DFT results

Ba₄B₂ON₄ (#64), nitrogen monovacancy (VN)
functional: r²SCAN with HSE06 band edges
remark: further charges may be stable
ZPL position for hole capture by a center of charge 0: 3.17 eV
reorganization energy for hole capture by the q = 0 defect: 0.85 eV
avg. phonon energy (h⁺ capture at q = 0): 56 meV
classical barrier ΔE_b for non-radiative hole capture in the 0 charge state: 1.57 eV
peak emission energy E_em for hole capture at charge 0 (if radiative): 2.31 eV
emission linewidth at room temperature for hole capture by the 0 charge state: 0.58 eV

2H-MoTe2 (P63/mmc), interstitial Mo
functional: r²SCAN+rVV10 with HSE06 band edges
zero-phonon line (ZPL) for electron capture at q = +2: 0.73 eV
relaxation energy E_rel (electron capture, initial charge +2): 0.04 eV
peak emission energy E_em for electron capture at charge +2 (if radiative): 0.70 eV
emission linewidth at room temperature for electron capture by the +2 charge state: 0.10 eV

AgAl3As2Se2 (P-4m2), As on Al's site, site 1d at 0 0 0.5
functional: r²SCAN with HSE06 band edges
remark: further charges may be stable
zero-phonon line (ZPL) for electron capture at q = +1: 1.16 eV
relaxation energy E_rel (electron capture, initial charge +1): 0.19 eV
mean phonon energy of the q → q − 1 electron-capture transition with q = +1: 34 meV
lower bound to the Huang-Rhys S factor for electron capture at a centre in charge state +1: 5.8
classical barrier for nonradiative electron capture in the +1 charge state: 1.21 eV
peak emission energy E_em for electron capture at charge +1 (if radiative): 0.97 eV

ZnAu₂F₈ (#14), indium on the zinc site (InZn)
functional: r²SCAN with HSE06 band edges
remark: further charges may be stable
ZPL position for hole capture by a center of charge 0: 2.46 eV
reorganization energy for hole capture by the q = 0 defect: 1.15 eV
avg. phonon energy (h⁺ capture at q = 0): 46 meV
lower bound on the Huang–Rhys factor S for hole capture in charge state 0: 25.1
peak emission energy E_em for hole capture at charge 0 (if radiative): 1.31 eV

CaSnO₃ (#148), chromium on the tin site (CrSn)
functional: r²SCAN with HSE06 band edges
zero-phonon line (ZPL) for electron capture at q = +1: 2.89 eV
relaxation energy E_rel (electron capture, initial charge +1): 1.07 eV
mean phonon energy of the q → q − 1 electron-capture transition with q = +1: 75 meV
lower bound to the Huang-Rhys S factor for electron capture at a centre in charge state +1: 14.4
peak emission energy E_em for electron capture at charge +1 (if radiative): 1.81 eV

LaTaO₄ (#36), oxygen monovacancy (VO), site 4a: 0 0.09 0.58
functional: HSE06
remark: further charges may be stable; The perfect crystal gains by a distortion that a defect or a carrier set off in the larger supercell, so it is probably unstable at 0 K, and these numbers are for the undistorted form
ZPL position for hole capture by a center of charge +1: 4.09 eV
reorganization energy for hole capture by the q = +1 defect: 1.24 eV
avg. phonon energy (h⁺ capture at q = +1): 55 meV
lower bound on the Huang–Rhys factor S for hole capture in charge state +1: 22.4
classical barrier ΔE_b for non-radiative hole capture in the +1 charge state: 1.64 eV
peak emission energy E_em for hole capture at charge +1 (if radiative): 2.85 eV

Sr3Al2P4 (C2/c), Pr on Sr's site, site 4e at 0 0.1 0.25
functional: r²SCAN with HSE06 band edges
remark: further charges may be stable
ZPL position for hole capture by a center of charge 0: 1.66 eV
reorganization energy for hole capture by the q = 0 defect: 0.17 eV
peak emission energy E_em for hole capture at charge 0 (if radiative): 1.50 eV
emission linewidth at room temperature for hole capture by the 0 charge state: 0.22 eV

K5Y2Si4O13F (P21/m), K vacancy, site 2e at 0.3 0.25 0.49
functional: r²SCAN with HSE06 band edges
remark: further charges may be stable
zero-phonon line (ZPL) for electron capture at q = 0: 4.78 eV
relaxation energy E_rel (electron capture, initial charge 0): 1.30 eV
mean phonon energy of the q → q − 1 electron-capture transition with q = 0: 67 meV
lower bound to the Huang-Rhys S factor for electron capture at a centre in charge state 0: 19.5
classical barrier for nonradiative electron capture in the 0 charge state: 2.34 eV
peak emission energy E_em for electron capture at charge 0 (if radiative): 3.48 eV

S₂I₂O₁₁ (#14), chlorine on the oxygen site (ClO), 4e site (0.08, 0.67, 0.68)
functional: r²SCAN+rVV10 with HSE06 band edges
ZPL position for hole capture by a center of charge 0: 2.97 eV
reorganization energy for hole capture by the q = 0 defect: 1.05 eV
avg. phonon energy (h⁺ capture at q = 0): 52 meV
lower bound on the Huang–Rhys factor S for hole capture in charge state 0: 20.2
classical barrier ΔE_b for non-radiative hole capture in the 0 charge state: 0.87 eV
peak emission energy E_em for hole capture at charge 0 (if radiative): 1.92 eV

sinoite (Si₂ON₂), arsenic on the nitrogen site (AsN)
functional: HSE06
remark: further charges may be stable
zero-phonon line (ZPL) for electron capture at q = +1: 5.69 eV
relaxation energy E_rel (electron capture, initial charge +1): 1.02 eV
mean phonon energy of the q → q − 1 electron-capture transition with q = +1: 73 meV
lower bound to the Huang-Rhys S factor for electron capture at a centre in charge state +1: 14.0
classical barrier for nonradiative electron capture in the +1 charge state: 5.31 eV
peak emission energy E_em for electron capture at charge +1 (if radiative): 4.66 eV

Be(H₂PO₂)₂ (#92), hydrogen monovacancy (VH), site multiplicity 8, Wyckoff letter b, coordinates 0.01, 0.16, 0.19
functional: r²SCAN+rVV10 with HSE06 band edges
zero-phonon line (ZPL) for electron capture at q = 0: 3.80 eV
relaxation energy E_rel (electron capture, initial charge 0): 1.77 eV
mean phonon energy of the q → q − 1 electron-capture transition with q = 0: 86 meV
classical barrier for nonradiative electron capture in the 0 charge state: 0.59 eV
peak emission energy E_em for electron capture at charge 0 (if radiative): 2.04 eV
emission linewidth at room temperature for electron capture by the 0 charge state: 0.95 eV

orthorhombic Sb2Se3 (Pnma), F on Se's site, site 4c at 0.24 0.25 0.23
functional: r²SCAN+rVV10 with HSE06 band edges
remark: The perfect crystal gains by a distortion that a defect or a carrier set off in another calculation, so it is probably unstable at 0 K, and these numbers are for the undistorted form
zero-phonon line (ZPL) for electron capture at q = 0: 0.54 eV
relaxation energy E_rel (electron capture, initial charge 0): 0.79 eV

scheelite-type SrZnF₄, lithium on the strontium site (LiSr)
functional: r²SCAN with HSE06 band edges
zero-phonon line (ZPL) for electron capture at q = 0: 6.64 eV
relaxation energy E_rel (electron capture, initial charge 0): 3.70 eV
mean phonon energy of the q → q − 1 electron-capture transition with q = 0: 40 meV
lower bound to the Huang-Rhys S factor for electron capture at a centre in charge state 0: 91.9
classical barrier for nonradiative electron capture in the 0 charge state: 0.59 eV
peak emission energy E_em for electron capture at charge 0 (if radiative): 2.94 eV

CdPdF₆ (#148), silver on the cadmium site (AgCd)
functional: r²SCAN with HSE06 band edges
ZPL position for hole capture by a center of charge -1: 2.68 eV
reorganization energy for hole capture by the q = -1 defect: 0.40 eV
avg. phonon energy (h⁺ capture at q = -1): 33 meV
lower bound on the Huang–Rhys factor S for hole capture in charge state -1: 11.9
peak emission energy E_em for hole capture at charge -1 (if radiative): 2.28 eV

ordered GaSb₀.₅P₀.₅ (#122), oxygen on the antimony site (OSb)
functional: r²SCAN with HSE06 band edges
remark: further charges may be stable
zero-phonon line (ZPL) for electron capture at q = +1: 0.85 eV
relaxation energy E_rel (electron capture, initial charge +1): 0.24 eV
mean phonon energy of the q → q − 1 electron-capture transition with q = +1: 15 meV
lower bound to the Huang-Rhys S factor for electron capture at a centre in charge state +1: 15.7
classical barrier for nonradiative electron capture in the +1 charge state: 0.40 eV
peak emission energy E_em for electron capture at charge +1 (if radiative): 0.62 eV

HoTaO4 (C2/c), O vacancy, site 8f at 0.24 0.47 0.21
functional: r²SCAN with HSE06 band edges
ZPL position for hole capture by a center of charge +1: 3.49 eV
reorganization energy for hole capture by the q = +1 defect: 1.41 eV
avg. phonon energy (h⁺ capture at q = +1): 44 meV
lower bound on the Huang–Rhys factor S for hole capture in charge state +1: 32.0
classical barrier ΔE_b for non-radiative hole capture in the +1 charge state: 0.76 eV
peak emission energy E_em for hole capture at charge +1 (if radiative): 2.08 eV